DFT results

Calculations on Pb(BH4)2 (space group Pa-3) with r2SCAN yield a ρ$_{calc}$ of 3.85 g/cc, an energy above the convex hull of competing phases of 70 meV per atom and a cohesion energy of 3.09 eV atom⁻¹.
With r2SCAN+rVV10, we obtain for ordered In$_{0.5}$Ga$_{0.5}$Se (space group Pm) a ρ$_{calc}$ of 5.29 g/cc, an energy above the convex hull of competing phases of 14 meV per atom and a cohesion energy of 3.42 eV atom⁻¹.
Calculations on RbFe(CO$_{3}$)$_{2}$ (space group R$\bar{3}$m) with r2SCAN yield a ρ$_{calc}$ of 3.42 g/cc, an energy above the convex hull of competing phases of 17 meV per atom and a cohesion energy of 5.41 eV atom⁻¹.
With r2SCAN, we obtain for Ca2Fe2O5 (space group Ima2) a ρ$_{calc}$ of 4.07 g/cc, an energy above the convex hull of competing phases of -41 meV per atom and a cohesion energy of 5.50 eV atom⁻¹. In experiments on Ca2Fe2O5 (Pnma), the density is 4.02 g/cm³ (single crystal, X-ray density, X-ray diffraction).
Calculations on AlSbBr$_{6}$ (space group Cm) with r2SCAN+rVV10 yield a ρ$_{calc}$ of 3.83 g/cc, an energy above the convex hull of competing phases of 20 meV per atom and a cohesion energy of 2.85 eV atom⁻¹.
Calculations on S$_{2}$O$_{3}$Cl$_{4}$ (space group P$\bar{1}$) with r2SCAN+D4 yield a ρ$_{calc}$ of 2.25 g/cc and an energy above the convex hull of competing phases of 71 meV per atom.
With PBE, we obtain for Cs$_{2}$BaAsI (space group P6$_{3}$/mmc) a ρ$_{calc}$ of 3.23 g/cc, an energy above the convex hull of competing phases of 163 meV per atom, a cohesion energy of 2.45 eV atom⁻¹ and a N(E$_{F}$) of 0.19 per eV per atom.
With r2SCAN+U, we obtain for Pb2FeSbO6 (space group Amm2) a ρ$_{calc}$ of 8.76 g/cc and an energy above the convex hull of competing phases of 85 meV per atom.